DFT results

formula; symmetry; case; functional; remark; result
monoclinic Mo2Er2C3; C2/m; -; r²SCAN; -; "spectral width of the hyperbolic regime 0.00 eV; average imaginary part of the interband relative permittivity (800–2500 nm) 34"
marcasite-type ruthenium ditelluride; -; O_Te center, under the most favorable growth conditions for the defect; r²SCAN with HSE06 band edges; further charges may be stable; "ΔE_f(q = +2) with the Fermi energy at the VBM 3.56 eV; ΔE_f(q = 0) with the Fermi energy at the VBM 2.82 eV; ΔE_f(q = -1) with the Fermi energy at the VBM 3.81 eV; ΔE_f(q = -2) with the Fermi energy at the VBM 4.76 eV; ΔE_f(q = -3) with the Fermi energy at the VBM 6.19 eV"
monoclinic AlKTe2; C2/c; -; r²SCAN; -; "modulus of rigidity (Hill average) 6.99 GPa; VRH Young's modulus 17.93 GPa; Poisson's ratio ν_H in the Hill approximation 0.284; polycrystalline longitudinal elastic wave velocity v_l 2.543 km/s; aggregate shear-wave velocity V_S 1.397 km/s"
monoclinic Ba2As3; P21/c; -; r²SCAN+rVV10 shifted to the HSE06 gap; -; "calculated energy difference ΔE (absorption onset minus band gap) 0.24 eV; direct-transition absorption onset at α = 10 × 10⁴ cm⁻¹ 1.61 eV; direct contribution to the absorption coefficient at 589 nm 22 per μm; ideal PCE at 0.5 μm absorber thickness (direct transitions only) 26.2 %"
Sc3TlB; Pm-3m; -; r²SCAN; -; "one-dimensional rms displacement of Sc atoms at 0 K 0.051 Å; one-dimensional rms displacement of Tl atoms at 0 K 0.037 Å; one-dimensional rms displacement of B atoms at 0 K 0.060 Å"
monoclinic Co2LiCl6; C2/c; -; r²SCAN+U+rVV10; -; "Co 3d partial density of states at the Fermi level per eV per Co atom 0.70; Cl 3p partial density of states at the Fermi level per eV per Cl atom 0.36"
monoclinic Y4SiBiSe2; P2/m; -; r²SCAN+rVV10; -; "interband imaginary permittivity ε″ at 0.5 eV 0.90; interband imaginary permittivity ε″ at 0.75 eV 0.26; interband imaginary permittivity ε″ at 1 eV 1.6; interband imaginary permittivity ε″ at 1.25 eV 5.6; interband imaginary permittivity ε″ at 1.5 eV 7.9; interband imaginary permittivity ε″ at 2 eV 9.9"
triclinic C24H28F10N2O6; P-1; -; r²SCAN+rVV10; -; "electron DOS effective mass 2.4 m₀; effective density of states in the conduction band at 300 K 9.2e+19 per cm³; ΔE to next CB 0.45 eV; m_h* 20 m₀; hole density-of-states effective mass 14 m₀; N_v at 300 K 1.2e+21 per cm³"
SrEu2UO6; P21/c; -; r²SCAN; -; "Sr 4d partial density of states at the Fermi level per eV per Sr atom 0.021; Eu 5d partial density of states at the Fermi level per eV per Eu atom 0.022; Eu 4f partial density of states at the Fermi level per eV per Eu atom 4.60; U 6d partial density of states at the Fermi level per eV per U atom 0.013; U 5f partial density of states at the Fermi level per eV per U atom 1.80; O 2p partial density of states at the Fermi level per eV per O atom 0.051"
trigonal indium tellurate (In2TeO6); P321; -; r²SCAN; -; "n_o 2.020; refractive index n_c (E ∥ c) 1.970"
orthorhombic Rh5Eu2B4; Fmmm; -; r²SCAN+U; -; "T_ord (mean field) 91 K; Θ_CW 91 K; bandwidth of the spin-wave dispersion 11 meV"
monoclinic CdLi2Cs2F6; C2/m; -; r²SCAN; -; "electron DOS effective mass 0.58 m₀; effective density of states in the conduction band at 300 K 1.1e+19 per cm³; ΔE to next CB 2.44 eV; m_h* 6.9 m₀; hole density-of-states effective mass 10 m₀; N_v at 300 K 8.5e+20 per cm³"
LN-type zinc tin trioxide; -; Sb_Sn center; DD-RSH-CAM; -; "(+/0) level relative to the valence band maximum 4.36 eV; (+/0) level's depth below the conduction band minimum 0.01 eV"
beta-beryllium monoxide; -; Li_i center; r²SCAN with HSE06 band edges; -; "unpaired electron count at charge +1 0.00; unpaired electron count at charge 0 1"
rhombohedral ordered Ca2Ge0.5Si0.5; R-3m; -; r²SCAN; -; "G-modulus 27.1 GPa; modulus of elasticity 65.9 GPa; lateral contraction ratio ν 0.22; mass density 2.35 g/cm3; bulk modulus of elasticity 38.6 GPa; elastic anisotropy (universal index) 0.34"
triclinic C9H12Cl2CuN4; P-1; -; r²SCAN+rVV10; -; "EFG tensor eigenvalue V_zz for Cu -8.76 ×10²¹ V/m²; EFG asymmetry parameter η at the Cu site 0.06; size of the Cu NMR quadrupolar coupling C_Q 46.6 MHz; highest Cu NQR frequency 23.3 MHz"
orthorhombic CoSbS3; Pnma; calculated at 300 K; r²SCAN; -; "frequency at 50% cumulative lattice thermal conductivity 78 1/cm; frequency at 90% cumulative lattice thermal conductivity 189 1/cm"
hexagonal ZnLaSi; P-6m2; spin-orbit: if heavy; r²SCAN; -; "electrical resistivity due to phonon scattering at 300 K in the direction of highest conductivity (r²SCAN plus any spin-orbit coupling correction) 51.26 micro-ohm cm; r2SCAN electrical resistivity anisotropy ratio (max/min, including any SOC correction) 2.13; Ziman resistivity ρ_e-ph at T = 77 K (r²SCAN plus SOC correction, if any) 11.73 micro-ohm cm; r2SCAN phonon-limited temperature coefficient of resistivity α at 300 K with any correction for spin-orbit coupling 0.353 % per K; electron Drude lifetime τ_D at T = 300 K from r2SCAN, with spin–orbit correction if any 6.7 fs; ħω_p (r2SCAN, incl. any SOC correction) 3.43 eV"
cubic IrZnBa2O6; Fm-3m; calculated at 600 K; r²SCAN; -; "median free path of the heat carriers 8.3 nm; median phonon group velocity (heat-carrying modes) 2.6 km/s; median τ of heat-carrying phonons 3.2 ps"
cubic SrAg3Li4F12; Im-3; -; r²SCAN; -; "shortest Li–F bond length 2.00 Å; shortest Ag–F bond length 2.10 Å; shortest Sr–F bond length 2.65 Å"
amorphous Zr83Ba17 oxide; -; -; r²SCAN+rVV10; a learned potential made the glass; "average BEC of Ba 2.85 e; average BEC of O -2.53 e; average BEC of Zr 5.00 e"
monoclinic Mn3Rb2O4; C2/c; -; r²SCAN+U; -; "second-order elastic constant C11 80.2 GPa; second-order elastic constant C12 29.3 GPa; second-order elastic constant C13 31.4 GPa; second-order elastic constant C22 86.3 GPa; second-order elastic constant C23 43.1 GPa; second-order elastic constant C33 92.9 GPa"
Ti20Ge9Sb3; Pm; -; r²SCAN; -; "Ti 3d orbital occupancy per atom 3.0; occupied Ti 3d band center relative to the Fermi level -1.68 eV; Ge 4s orbital occupancy per atom 1.4; occupied Ge 4s band center relative to the Fermi level -9.25 eV; Ge 4p orbital occupancy per atom 3.2; occupied Ge 4p band center relative to the Fermi level -3.20 eV"
triclinic Ta2Mg2O7; P-1; conduction-band electrons; HSE06 + spin-orbit coupling; -; "Seebeck coefficient S at T = 300 K and doping concentration 1e+18 cm⁻³ -589 uV/K; Seebeck coefficient S at T = 300 K and doping concentration 1e+19 cm⁻³ -392 uV/K; Seebeck coefficient S at T = 300 K and doping concentration 1e+20 cm⁻³ -210 uV/K; Seebeck coefficient S at T = 300 K and doping concentration 1e+21 cm⁻³ -96 uV/K"